{"compound": "quaternary Heusler CrFeCoGa", "space_group": "F-43m", "system": "(111) surface, ending in Fe over Cr", "method": "r2SCAN", "work function [eV]": 4.2}
{"compound": "AuPd4Sn (100) surface", "space_group": "C2/m", "system": "film thickness 4.2 Å", "method": "HSE06", "work function [eV]": 4.5}
{"compound": "Y2GeAs", "system": "(010) film, about 11 Å thick (on the ordered crystal's own axes), with Sc for the outermost Y", "method": "HSE06", "work function [eV]": 4.4}
{"compound": "Al2FeOsTa2 (40-1) surface", "space_group": "C2/m", "method": "r2SCAN", "work function [eV]": 4.4}
{"compound": "PScV (100) surface", "space_group": "P4/nmm", "system": "PScV-terminated, with PScV beneath", "method": "r2SCAN", "work function [eV]": 3.8}
{"compound": "Ga2Ir4MgZn (001) surface", "space_group": "P4/mmm", "system": "MgGa-terminated, with 2 Ir beneath", "method": "r2SCAN", "work function [eV]": 2.4}
{"compound": "CIn2Th3 (130) surface", "space_group": "Cmmm", "method": "r2SCAN", "work function [eV]": 3.2}
{"compound": "CuN2Zr4 (023) surface", "space_group": "Cmcm", "method": "r2SCAN", "work function [eV]": 3.4}
{"compound": "Cs3P2 (021) surface", "space_group": "C2/c", "method": "r2SCAN+rVV10", "work function [eV]": 1.5}
{"compound": "NiPb2Pt (10-11) surface", "space_group": "P-3m1", "system": "spin-unpolarized", "method": "r2SCAN", "work function [eV]": 4.2}
{"compound": "Nb6Mo3PtIn2", "space_group": "P42/mmc", "system": "(001) surface", "method": "r2SCAN", "work function [eV]": 4.1}
{"compound": "Mg2Rh", "system": "(110) film, about 11 Å thick, with Al for the outermost Mg", "method": "PBEsol", "work function [eV]": 4.7}
{"compound": "filled β-Mn-type Mo3NPd2 (111) surface", "system": "terminated by 3 Pd, with 3 Mo beneath", "method": "r2SCAN", "work function [eV]": 4.2}
{"compound": "Sb3Tb5 (0001) surface", "space_group": "P6_3/mcm", "system": "terminated by 2 Tb, with Tb3Sb3 beneath", "method": "r2SCAN+rVV10", "work function [eV]": 2.9}
{"compound": "Ru2P (diruthenium phosphide)", "space_group": "Pnma", "system": "(100) facet", "method": "r2SCAN", "work function [eV]": 4.8}
{"compound": "IrGa3", "space_group": "P42/mnm", "system": "(001) surface, ending in Ga over half a plane of Ga and IrGa", "method": "r2SCAN", "work function [eV]": 4.2}